First-principles data

Q: What does rev-vdW-DF2 give for AlB₂N₃ [P6₃/mmc, hexagonal]?
A: The conventional cell volume (Z = 2) is 137.1 Å³.

Task: estimate the r2SCAN+U result for Ba₅Mn₂O₇ [P-1, triclinic].
Answer: unit-cell volume 258.4 Å³ and number of atoms in the cell 14

Q: What does LDA give for PbSbO₂Br [P2₁/m, monoclinic]?
A: The unit-cell volume is 211.5 Å³ and the number of atoms in the cell is 10.

Q: What does rVV10 give for C14 HfMn₂?
A: The conventional cell volume is 171.0 Å³ and the number of atoms in the cell is 12.

Q: What does PET-OMat-S (machine-learned potential) give for V₃WMn₄ [Pmmm, orthorhombic]?
A: The cell volume (Z = 1) is 98.50 Å³.

Task: estimate the HSE result for SrCO₃ [R32, rhombohedral].
Answer: unit cell volume (hexagonal axes) 218.6 Å³, number of atoms in the cell 15 and volume per atom 14.57 Å³

Q: What does r²SCAN give for ScAgSn [P63mc]?
A: The unit cell volume (6 atoms) is 129.0 Å³.

Q: What does HSE give for CaMgSe₂ [Amm2, orthorhombic]?
A: The unit cell volume (24 atoms) is 677.0 Å³.

Task: estimate the optB86b-vdW result for Mo₂RuCo [P4/mmm, tetragonal].
Answer: unit cell volume (4 atoms) 54.57 Å³ and volume per atom 13.64 Å³

Q: What does MACE-MPA-0 (machine-learned potential) give for Ti4InSbN2 [P-6m2]?
A: The cell volume V (8 atoms) is 116.1 Å³ and the volume per atom is 14.51 Å³.

Q: What does r²SCAN give for CdZn₃Se₃Te [R3m, rhombohedral]?
A: The cell volume V (hexagonal axes) is 610.9 Å³, the number of formula units Z is 3 and the volume per atom is 25.45 Å³.

Q: What does HISS give for CaZr₂SeO₈ [Cmmm, orthorhombic]?
A: The unit cell volume is 284.1 Å³ and the number of formula units Z is 2.

Q: What does r²SCAN give for Sr3SeO6 [Cc]?
A: The cell volume (120 atoms) is 1616 Å³ and the volume per atom is 13.47 Å³.

Q: What does EAM (force field) give for Zr4AlPb [P-6m2]?
A: The cell volume V (Z = 1) is 149.9 Å³.

Task: estimate the r2SCAN+D3(BJ) result for AuF3 [C2/m].
Answer: unit-cell volume 242.8 Å³, number of formula units Z 4 and volume per atom 15.17 Å³

Task: estimate the r²SCAN result for chalcopyrite LiInSe2 [I-42d].
Answer: unit cell volume 420.6 Å³ and number of formula units Z 4

Q: What does GGA-PBEsol give for Zr₅MoSi₄ [P4/m, tetragonal]?
A: The volume of the conventional unit cell (10 atoms) is 174.6 Å³.

Task: estimate the PET-OMAD-S (machine-learned potential) result for Na₃BrI₂ [P-3m1, trigonal].
Answer: conventional cell volume 183.3 Å³, number of formula units Z 1 and volume per atom 30.56 Å³

Q: What does r²SCAN give for Ac₇B₂N₉ [P3, trigonal]?
A: The cell volume (Z = 1) is 324.0 Å³ and the volume per atom is 18.00 Å³.

Q: What does r²SCAN give for ordered Cs₀.₅Na₀.₅CdP [P4mm, tetragonal]?
A: The conventional cell volume (6 atoms) is 168.7 Å³.

Q: What does r²SCAN give for Zn3Hg2Se2Te3 [Cm]?
A: The volume of the conventional unit cell (20 atoms) is 576.1 Å³.

Q: What does HSE give for Sr₂PtH₆ [Cmce, orthorhombic]?
A: The cell volume (36 atoms) is 438.6 Å³.

Task: estimate the r2SCAN+rVV10 result for SiTe2O8 [P21].
Answer: cell volume V 232.8 Å³ and number of formula units Z 2

Task: estimate the PET-OMAD-S (machine-learned potential) result for Cd3Zn3S5Se [P3m1].
Answer: unit cell volume 269.4 Å³, number of atoms in the cell 12 and volume per atom 22.45 Å³

Q: What does EAM (force field) give for Pt₃Au [C2/c, monoclinic]?
A: The volume of the unit cell is 258.7 Å³ and the number of atoms in the cell is 16.

Q: What does GGA-PBEsol give for SiAl2C [R-3m]?
A: The conventional cell volume (hexagonal axes) is 168.6 Å³ and the number of atoms in the cell is 12.

Q: What does r²SCAN give for AgBi(SO₄)₂ [R-3, rhombohedral]?
A: The unit cell volume (hexagonal axes) is 467.3 Å³ and the number of atoms in the cell is 36.

Task: estimate the r²SCAN result for KCuMoS₄ [I-4, tetragonal].
Answer: conventional cell volume 349.7 Å³, number of formula units Z 2 and volume per atom 24.98 Å³

Q: What does GGA-PBEsol give for In2GeO [I-42d]?
A: The volume of the unit cell is 345.0 Å³, the number of formula units Z is 4 and the volume per atom is 21.57 Å³.

Q: What does rigid-ion Morse (force field) give for ordered Sn₀.₇₅Ge₀.₂₅O₂ [C2/m, monoclinic]?
A: The unit-cell volume (24 atoms) is 270.7 Å³ and the volume per atom is 11.28 Å³.

Task: estimate the r²SCAN result for HfTiN₂ [P4/mmm, tetragonal].
Answer: unit cell volume 42.56 Å³ and number of formula units Z 1

Q: What does WC give for ZnAlPSe [R3m, rhombohedral]?
A: The volume of the conventional unit cell (hexagonal axes, 12 atoms) is 260.9 Å³.